Calculated properties

Q: What does DFT-r2SCAN give for Ca2 La1 O6 Sb1 [P2₁/c]?
A: The unit cell volume (20 atoms) is 280.0 Å³.

Task: estimate the PET-OMAD-S (machine-learned potential) result for B3As2Sb [I-4m2].
Answer: volume of the unit cell (Z = 2) 179.4 Å³ and volume per atom 14.95 Å³

Task: estimate the DFT-r2SCAN result for Ge1 Pd3 Sc1 [P2₁/m].
Answer: conventional cell volume (10 atoms) 162.2 Å³ and volume per atom 16.22 Å³

Task: estimate the DFT-PBEsol result for Rh1 Te2 [Pnnm].
Answer: conventional cell volume (Z = 2) 142.2 Å³

Q: What does optB86b-vdW give for Hf1 N4 Ta1 Ti2 [Pmm2]?
A: The volume of the unit cell is 82.54 Å³, the number of formula units Z is 1 and the volume per atom is 10.32 Å³.

Task: estimate the DFT-HSE06 result for Al1 Ga1 Mg1 Se3 Te1 [P1].
Answer: unit cell volume (7 atoms) 191.3 Å³

Task: estimate the DFT-PBE result for Hg2 S1 Te2 Zn1 [Imm2].
Answer: volume of the conventional unit cell (Z = 2) 371.9 Å³

Task: estimate the SevenNet-0 (machine-learned potential) result for trigonal Cs₃Sb₂Cl₉ [P321].
Answer: unit cell volume 517.3 Å³, number of formula units Z 1 and volume per atom 36.95 Å³